Simulation summary

Calculations on Im-3m Na(110) on P-3m1 Ge2Sb2Te5(0001) with r2SCAN+rVV10 yield a minimum interfacial distance of 3.03 Å and an interface dipole Δ of -1.17 eV. Calculations on PtSb (101̄0) deposited on AgCoO₂ (101̄0) with r2SCAN+rVV10 yield a minimum interfacial distance of 2.06 Å and an interface dipole Δ of 0.0703 eV. Calculations on Ag (111) deposited on CuAlS₂ (110) with r2SCAN+rVV10 yield a minimum interfacial distance of 2.59 Å and an interface dipole Δ of -0.470 eV. With r2SCAN+rVV10, we obtain for I-42d SiO2(100) on I-43d Th3P4(110) a minimum interfacial distance of 2.14 Å. With r2SCAN+rVV10, we obtain for CrSb (0001) deposited on BaCu₂Se₂ (101), coincidence cell 2 a minimum interfacial distance of 2.51 Å and an interface dipole Δ of -0.568 eV. Calculations on P-6m2 WC(10-11) on R-3m GeSb2Te4(0001) with r2SCAN+rVV10 yield a minimum interfacial distance of 2.74 Å. Calculations on Ag (110) deposited on AlAsO₄ (011̄2), coincidence cell 2 with r2SCAN+rVV10 yield a minimum interfacial distance of 2.22 Å and an interface dipole Δ of -2.70 eV. Calculations on Y₃Al₅O₁₂ (110) deposited on BaPbO₃ (121), coincidence cell 2 with r2SCAN+rVV10 yield a minimum interfacial distance of 1.78 Å. Calculations on P4/mmm CoPt(001) on P-1 HfZrO4(001) [baddeleyite (001)] with r2SCAN+rVV10 yield a minimum interfacial distance of 2.01 Å and an interface dipole Δ of 0.46 eV. Calculations on Zr (101̄0) deposited on InNbO₄ (010) with r2SCAN+rVV10 yield a minimum interfacial distance of 2.04 Å and an interface dipole Δ of -0.06 eV. Calculations on Pm-3m NdB6(111) on I-42m Cu2ZnGeSe4(103) with r2SCAN+rVV10 yield a minimum interfacial distance of 2.08 Å and an interface dipole Δ of -0.53 eV. With r2SCAN+rVV10, we obtain for Pd₃S (001) deposited on monoclinic Al₂O₃ (100) a minimum interfacial distance of 2.26 Å. With r2SCAN+rVV10, we obtain for SrTe (100) deposited on trigonal SiO₂ (101̄1), coincidence cell 2 a minimum interfacial distance of 2.35 Å. Calculations on P6/mmm LaGa2(0001) on R-3m Bi2Te3(0001) with r2SCAN+rVV10 yield a minimum interfacial distance of 3.28 Å. Calculations on WTe₂ (001) deposited on Sn₂S₃ (001) with r2SCAN+rVV10 yield a minimum interfacial distance of 3.44 Å and an interface dipole Δ of -0.18 eV. With r2SCAN+rVV10, we obtain for Fd-3m TiW(100) [bcc (100)] on P3221 SiO2(01-11) a minimum interfacial distance of 1.95 Å. Calculations on Ag₂F (011̄1) deposited on InP (110) with r2SCAN+rVV10 yield a minimum interfacial distance of 2.13 Å and an interface dipole Δ of -0.11 eV. With r2SCAN+rVV10, we obtain for Ti₂AlN (101̄0) deposited on GeS (100) a minimum interfacial distance of 2.23 Å and an interface dipole Δ of 0.13 eV. With r2SCAN+rVV10, we obtain for Fm-3m Au(110) on Fm-3m Rb2PbCl6(110) a minimum interfacial distance of 2.47 Å and an interface dipole Δ of -0.991 eV. Calculations on CdSnAs₂ (100) deposited on GaSb (100), coincidence cell 2 with r2SCAN+rVV10 yield a minimum distance across the interface of 2.44 Å. Calculations on Fm-3m Ag(111) on R-3 NaBiO3(0001) with r2SCAN+rVV10 yield a minimum interfacial distance of 2.24 Å and an interface dipole Δ of 0.715 eV. Calculations on NdSe (100) deposited on triclinic HfZrO₄ (101) [baddeleyite (-101)] with r2SCAN+rVV10 yield a minimum interfacial distance of 2.28 Å and an interface dipole Δ of -0.40 eV. Calculations on RhSi (111) deposited on NiBr₂ (0001) with r2SCAN+rVV10 yield a minimum interfacial distance of 2.57 Å and an interface dipole Δ of -0.00962 eV. Calculations on InBi (001) deposited on CaSe (100) with r2SCAN+rVV10 yield a minimum interfacial distance of 3.51 Å and an interface dipole Δ of 0.33 eV.